Formula & Space group & Method & Result \\
\hline
LaCuAl & Pnma & r2SCAN & field gradient Vzz (La) -12.9 ×10²¹ V/m²; field gradient's asymmetry (La) 0.68; quadrupole coupling size (La) 64.3 MHz; highest NQR line (La) 13.1 MHz; field gradient Vzz (Cu) 0.99 ×10²¹ V/m²; field gradient's asymmetry (Cu) 0.65 \\
Ca2IrAgC & P4/mmm & r2SCAN & field gradient Vzz (Ca) -5.41 ×10²¹ V/m²; field gradient's asymmetry (Ca) 0.40; quadrupole coupling size (Ca) 5.33 MHz; highest NQR line (Ca) 1.12 MHz; field gradient Vzz (C) -5.48 ×10²¹ V/m²; field gradient's asymmetry (C) 0.00 \\
CaIrAl$_{4}$ & Pmma & r2SCAN & field gradient Vzz (Ca) -2.60 ×10²¹ V/m²; field gradient's asymmetry (Ca) 0.90; quadrupole coupling size (Ca) 2.56 MHz; highest NQR line (Ca) 0.501 MHz \\
ScCu$_{2}$Sn$_{2}$ & I4/mmm & r2SCAN & field gradient Vzz (Sc) 1.73 ×10²¹ V/m²; field gradient's asymmetry (Sc) 0.00; quadrupole coupling size (Sc) 9.20 MHz; highest NQR line (Sc) 1.97 MHz; field gradient Vzz (Cu) 0.24 ×10²¹ V/m²; field gradient's asymmetry (Cu) 0.00 \\
Sc$_{3}$IrAg & Cmcm & r2SCAN & field gradient Vzz (Ag) -2.36 ×10²¹ V/m²; field gradient's asymmetry (Ag) 0.01 \\
Zr$_{4}$TiFe$_{5}$ & P4/mmm & r2SCAN & field gradient Vzz (Ti) 0.97 ×10²¹ V/m²; field gradient's asymmetry (Ti) 0.00; quadrupole coupling size (Ti) 5.81 MHz; highest NQR line (Ti) 1.24 MHz \\
La$_{2}$YRhAl$_{3}$Si$_{2}$ & Amm2 & r2SCAN & field gradient Vzz (Rh) -2.80 ×10²¹ V/m²; field gradient's asymmetry (Rh) 0.19; field gradient Vzz (Si) -4.23 ×10²¹ V/m²; field gradient's asymmetry (Si) 0.35 \\
BaScO$_{2}$F & P4/mmm & r2SCAN & field gradient Vzz (F) 2.73 ×10²¹ V/m²; field gradient's asymmetry (F) 0.00 \\